[PBEsol+DMFT] La2RuC in Immm: Sommerfeld coefficient γ = 8.896 mJ/(mol K²)
[r2SCAN+U] pyrochlore Hg2Ni2OF6: heat capacity Cv at 50 K = 54 J/(mol K), heat capacity Cv at 100 K = 123 J/(mol K), heat capacity Cv at 200 K = 205 J/(mol K), heat capacity Cv at 298 K = 236 J/(mol K), heat capacity Cv at 600 K = 264 J/(mol K), heat capacity Cv at 1000 K = 271 J/(mol K)
[ab initio molecular dynamics (r2SCAN, at a learned potential's melting point)] ScRh2Sn2 in Pmmn: enthalpy of fusion from ab initio molecular dynamics = 114.5 kJ/mol, volume change on melting = 2.2 %, solid-phase volume Vs at the calculated Tm (AIMD) = 20.11 Å^3/atom, DFT-MD liquid density ρL at the computed Tm = 7.89 g cm⁻³, AIMD mean atomic diffusivity in the liquid at the calculated Tm = 0.6 10⁻⁵ cm²/s, liquid-phase Fermi-level DOS from first-principles molecular dynamics at the computed melting point = 0.54 per eV and atom
[r2SCAN+rVV10] glassy 64.4TiO2–13Ta2O5–13.6PbO–9SiO2 (mol%) (remark: a learned potential made the glass): phonon contribution to the entropy at room temperature = 2.32 k_B per atom, E_ZPE = 73.3 meV atom⁻¹